Calculated properties

[r2SCAN with spin–orbit coupling] CaMgGeO4 (space group Pnma, orthorhombic), valence-band holes: (PF/τ)_max (600 K) = 17 ×10¹⁰ W/(m K² s)
[r2SCAN with spin–orbit coupling] Li2Pt(OH)6 (space group P-3, trigonal), conduction-band electrons: (PF/τ)_max (300 K) = 19 ×10¹⁰ W/(m K² s), (PF/τ)_max (600 K) = 42 ×10¹⁰ W/(m K² s), (PF/τ)_max (900 K) = 60 ×10¹⁰ W/(m K² s)
[r2SCAN with spin–orbit coupling] Ag3ZrF7 (space group Cm, monoclinic), conduction-band electrons: (PF/τ)_max (300 K) = 3.5 ×10¹⁰ W/(m K² s), (PF/τ)_max (600 K) = 9.6 ×10¹⁰ W/(m K² s), (PF/τ)_max (900 K) = 17 ×10¹⁰ W/(m K² s)
[HSE06 with spin–orbit coupling] AgAuCl4 (space group C2/c), electrons: (PF/τ)_max (300 K) = 5.2 ×10¹⁰ W/(m K² s), (PF/τ)_max (600 K) = 11 ×10¹⁰ W/(m K² s), (PF/τ)_max (900 K) = 15 ×10¹⁰ W/(m K² s)
[r2SCAN with spin–orbit coupling] WSeS (space group P-6m2, hexagonal), valence-band holes (remark: The undoped crystal's own electrons and holes change the coefficient by 10 μV/K or more up to 10¹⁸ per cm³ at 600 K and up to 10¹⁹ at 900 K, and the second set's often at heavier doping and lower temperature too. Those values hang on the gap, and on giving electrons and holes the same relaxation time. r2SCAN usually makes a gap too narrow. HSE06 gives these bands a gap of 0.98 eV): (PF/τ)_max (300 K) = 5.5 ×10¹⁰ W/(m K² s), (PF/τ)_max (600 K) = 14 ×10¹⁰ W/(m K² s), (PF/τ)_max (900 K) = 22 ×10¹⁰ W/(m K² s)
[HSE06 with spin–orbit coupling] Cu2ZnIn2S5 (space group Cm, monoclinic), conduction-band electrons: (PF/τ)_max (300 K) = 1.6 ×10¹⁰ W/(m K² s), (PF/τ)_max (600 K) = 4.3 ×10¹⁰ W/(m K² s), (PF/τ)_max (900 K) = 7.7 ×10¹⁰ W/(m K² s)
[r2SCAN with spin–orbit coupling] MgTiSiO5 (space group Cc, monoclinic), conduction-band electrons: (PF/τ)_max (300 K) = 13 ×10¹⁰ W/(m K² s), (PF/τ)_max (600 K) = 25 ×10¹⁰ W/(m K² s), (PF/τ)_max (900 K) = 29 ×10¹⁰ W/(m K² s)
[r2SCAN with spin–orbit coupling] BiCuP2Se6 (space group R-3), electrons (remark: The undoped crystal's own electrons and holes change the coefficient by 10 μV/K or more up to 10¹⁸ per cm³ at 900 K, and the second set's often at heavier doping and lower temperature too. Those values hang on the gap, and on giving electrons and holes the same relaxation time. r2SCAN usually makes a gap too narrow): (PF/τ)_max (300 K) = 8.2 ×10¹⁰ W/(m K² s), (PF/τ)_max (600 K) = 16 ×10¹⁰ W/(m K² s), (PF/τ)_max (900 K) = 18 ×10¹⁰ W/(m K² s)
[r2SCAN with spin–orbit coupling] CuNbO3 (space group P21/c, monoclinic), conduction-band electrons (remark: The undoped crystal's own electrons and holes change the coefficient by 10 μV/K or more up to 10¹⁸ per cm³ at 600 K and up to 10¹⁹ at 900 K, and the second set's often at heavier doping and lower temperature too. Those values hang on the gap, and on giving electrons and holes the same relaxation time. r2SCAN usually makes a gap too narrow. HSE06 gives these bands a gap of 1.80 eV): (PF/τ)_max (300 K) = 15 ×10¹⁰ W/(m K² s), (PF/τ)_max (600 K) = 43 ×10¹⁰ W/(m K² s), (PF/τ)_max (900 K) = 67 ×10¹⁰ W/(m K² s)
[HSE06 with spin–orbit coupling] C16H11Cl4CsO6 (space group P-1, triclinic), valence-band holes (remark: The holes are so heavy that they may hop rather than move in bands, which the calculation assumes): (PF/τ)_max (300 K) = 8.3 ×10¹⁰ W/(m K² s), (PF/τ)_max (600 K) = 9.4 ×10¹⁰ W/(m K² s), (PF/τ)_max (900 K) = 8.5 ×10¹⁰ W/(m K² s)
[r2SCAN with spin–orbit coupling] InNb3O9 (space group P21, monoclinic), conduction-band electrons: (PF/τ)_max (300 K) = 4.8 ×10¹⁰ W/(m K² s), (PF/τ)_max (600 K) = 12 ×10¹⁰ W/(m K² s), (PF/τ)_max (900 K) = 17 ×10¹⁰ W/(m K² s)
[r2SCAN with spin–orbit coupling] Sr3Sc2TeO9 (space group P-3m1), electrons: (PF/τ)_max (300 K) = 20 ×10¹⁰ W/(m K² s), (PF/τ)_max (600 K) = 25 ×10¹⁰ W/(m K² s), (PF/τ)_max (900 K) = 22 ×10¹⁰ W/(m K² s)
[r2SCAN with spin–orbit coupling] CuGaSiSe4 (space group I-4, tetragonal), conduction-band electrons: (PF/τ)_max (300 K, abs(S) ≥ 100 μV/K) = 3.3 ×10¹⁰ W/(m K² s), (PF/τ)_max (600 K, abs(S) ≥ 100 μV/K) = 20 ×10¹⁰ W/(m K² s)
[HSE06 with spin–orbit coupling] CsTa(PO4)2 (space group C2/m, monoclinic), valence-band holes (remark: The holes are so heavy that they may hop rather than move in bands, which the calculation assumes): (PF/τ)_max (300 K) = 7.4 ×10¹⁰ W/(m K² s), (PF/τ)_max (600 K) = 9.6 ×10¹⁰ W/(m K² s), (PF/τ)_max (900 K) = 10 ×10¹⁰ W/(m K² s)
[HSE06 with spin–orbit coupling] Sr6Cu(CN2)2N3 (space group P21/c, monoclinic), conduction-band electrons: (PF/τ)_max (300 K) = 6.5 ×10¹⁰ W/(m K² s), (PF/τ)_max (600 K) = 17 ×10¹⁰ W/(m K² s), (PF/τ)_max (900 K) = 28 ×10¹⁰ W/(m K² s)
[HSE06 with spin–orbit coupling] RbKS (space group Pnma, orthorhombic), conduction-band electrons: (PF/τ)_max (600 K) = 6.4 ×10¹⁰ W/(m K² s), (PF/τ)_max (900 K) = 11 ×10¹⁰ W/(m K² s)
[r2SCAN with spin–orbit coupling] UH12C8O6 (space group P-1, triclinic), valence-band holes: (PF/τ)_max (300 K) = 11 ×10¹⁰ W/(m K² s), (PF/τ)_max (600 K) = 10 ×10¹⁰ W/(m K² s), (PF/τ)_max (900 K) = 8.9 ×10¹⁰ W/(m K² s)
[r2SCAN with spin–orbit coupling] Sr2InTaO6 (space group C2/m, monoclinic), conduction-band electrons: (PF/τ)_max (300 K, abs(S) ≥ 100 μV/K) = 3.1 ×10¹⁰ W/(m K² s), (PF/τ)_max (600 K, abs(S) ≥ 100 μV/K) = 10 ×10¹⁰ W/(m K² s)
[HSE06 with spin–orbit coupling] Ca2InAlS5 (space group Cmc21), electrons: (PF/τ)_max (300 K) = 12 ×10¹⁰ W/(m K² s), (PF/τ)_max (600 K) = 26 ×10¹⁰ W/(m K² s), (PF/τ)_max (900 K) = 40 ×10¹⁰ W/(m K² s)
[HSE06 with spin–orbit coupling] Cd2OTe (space group I-42d, tetragonal), conduction-band electrons: (PF/τ)_max (300 K) = 1.2 ×10¹⁰ W/(m K² s), (PF/τ)_max (600 K) = 3.2 ×10¹⁰ W/(m K² s), (PF/τ)_max (900 K) = 5.6 ×10¹⁰ W/(m K² s)
[r2SCAN with spin–orbit coupling] beta-YSF, conduction-band electrons: (PF/τ)_max (300 K) = 13 ×10¹⁰ W/(m K² s), (PF/τ)_max (600 K) = 36 ×10¹⁰ W/(m K² s), (PF/τ)_max (900 K) = 61 ×10¹⁰ W/(m K² s)
[r2SCAN with spin–orbit coupling] Hg2GeSe4 (space group I-4, tetragonal), valence-band holes (remark: The undoped crystal's own electrons and holes change the coefficient by 10 μV/K or more up to 10¹⁹ per cm³ at 900 K, and the second set's often at heavier doping and lower temperature too. Those values hang on the gap, and on giving electrons and holes the same relaxation time. r2SCAN usually makes a gap too narrow. HSE06 gives these bands a gap of 1.14 eV): (PF/τ)_max (300 K) = 11 ×10¹⁰ W/(m K² s), (PF/τ)_max (600 K) = 35 ×10¹⁰ W/(m K² s), (PF/τ)_max (900 K) = 58 ×10¹⁰ W/(m K² s)
[r2SCAN with spin–orbit coupling] Ca2Al2O5 (space group Fmmm, orthorhombic), conduction-band electrons: (PF/τ)_max (300 K) = 2.8 ×10¹⁰ W/(m K² s), (PF/τ)_max (600 K) = 7.8 ×10¹⁰ W/(m K² s), (PF/τ)_max (900 K) = 14 ×10¹⁰ W/(m K² s)
[r2SCAN with spin–orbit coupling] BaAg2GeSeS3 (space group Cm, monoclinic), valence-band holes (remark: The undoped crystal's own electrons and holes change the coefficient by 10 μV/K or more up to 10¹⁸ per cm³ at 900 K, and the second set's often at heavier doping and lower temperature too. Those values hang on the gap, and on giving electrons and holes the same relaxation time. r2SCAN usually makes a gap too narrow. HSE06 gives these bands a gap of 1.44 eV): (PF/τ)_max (300 K) = 3.6 ×10¹⁰ W/(m K² s), (PF/τ)_max (600 K) = 12 ×10¹⁰ W/(m K² s), (PF/τ)_max (900 K) = 23 ×10¹⁰ W/(m K² s)
[r2SCAN with spin–orbit coupling] MgP2 (space group P43212, tetragonal), valence-band holes: (PF/τ)_max (300 K) = 16 ×10¹⁰ W/(m K² s), (PF/τ)_max (600 K) = 25 ×10¹⁰ W/(m K² s), (PF/τ)_max (900 K) = 29 ×10¹⁰ W/(m K² s)
[HSE06 with spin–orbit coupling] MoO2Cl2·H2O (space group Pmn21, orthorhombic), valence-band holes: (PF/τ)_max (300 K) = 25 ×10¹⁰ W/(m K² s), (PF/τ)_max (600 K) = 30 ×10¹⁰ W/(m K² s), (PF/τ)_max (900 K) = 29 ×10¹⁰ W/(m K² s)
[r2SCAN with spin–orbit coupling] Ho2O2(SO4) (space group C2/c), holes: (PF/τ)_max (300 K) = 40 ×10¹⁰ W/(m K² s), (PF/τ)_max (600 K) = 50 ×10¹⁰ W/(m K² s), (PF/τ)_max (900 K) = 48 ×10¹⁰ W/(m K² s)
[HSE06 with spin–orbit coupling] LaYZn2As2O2 (space group P4mm, tetragonal), conduction-band electrons: (PF/τ)_max (300 K, abs(S) ≥ 100 μV/K) = 7.3 ×10¹⁰ W/(m K² s)
[r2SCAN with spin–orbit coupling] Zr3Pd4Bi4 (space group I-42m, tetragonal), conduction-band electrons (remark: The undoped crystal's own electrons and holes change the coefficient by 10 μV/K or more up to 10¹⁸ per cm³ at 600 K and up to 10¹⁹ at 900 K, and the second set's often at heavier doping and lower temperature too. Those values hang on the gap, and on giving electrons and holes the same relaxation time. HSE06 gives these bands a gap of 0.54 eV): (PF/τ)_max (300 K) = 13 ×10¹⁰ W/(m K² s), (PF/τ)_max (600 K) = 37 ×10¹⁰ W/(m K² s), (PF/τ)_max (900 K) = 59 ×10¹⁰ W/(m K² s)
[HSE06 with spin–orbit coupling] HgIn2Se4 (space group I-4), holes: (PF/τ)_max (300 K, abs(S) ≥ 100 μV/K) = 6.8 ×10¹⁰ W/(m K² s)
[HSE06 with spin–orbit coupling] Ba2HfO4 (space group Pbam, orthorhombic), conduction-band electrons: (PF/τ)_max (300 K) = 3.8 ×10¹⁰ W/(m K² s), (PF/τ)_max (600 K) = 10 ×10¹⁰ W/(m K² s), (PF/τ)_max (900 K) = 19 ×10¹⁰ W/(m K² s)
[r2SCAN with spin–orbit coupling] InSiS3 (space group P-31m), holes: (PF/τ)_max (300 K) = 15 ×10¹⁰ W/(m K² s), (PF/τ)_max (600 K) = 31 ×10¹⁰ W/(m K² s), (PF/τ)_max (900 K) = 42 ×10¹⁰ W/(m K² s)